{"formula": "2H-WTe2", "sg": "P6_3/mmc", "expt.": "WTe2 (Pmn21): density = 9.4 g/cm³", "xc": "r²SCAN+rVV10", "calculated density [g/cm^3]": 9.46, "formation energy ΔE_cp relative to the most competing phases [meV per atom]": 31, "crystal binding energy relative to isolated atoms [eV/atom]": 4.55}
{"formula": "monoclinic CaSiH6", "sg": "C2/c", "xc": "PBE", "calculated density [g/cm^3]": 1.77, "formation energy ΔE_cp relative to the most competing phases [meV per atom]": 45, "crystal binding energy relative to isolated atoms [eV/atom]": 2.68}